r2SCAN+SOC gives Ba2HOAt (C2/m) a SOC-induced valence-band spin splitting of 0.00 meV, a valence-band spin-splitting coefficient α of 0.00 eV Å, a SOC-induced conduction-band spin splitting of 0.00 meV and a conduction band spin splitting parameter α$_c$ of 0.00 eV Å.

r2SCAN+SOC predicts that C$_{14}$H$_{14}$N$_4$O$_6$ (P$\bar{1}$) has a SOC-induced valence-band spin splitting of 0.00 meV, a valence-band spin-splitting coefficient α of 0.00 eV Å, a SOC-induced conduction-band spin splitting of 0.00 meV and a conduction band spin splitting parameter α$_c$ of 0.00 eV Å.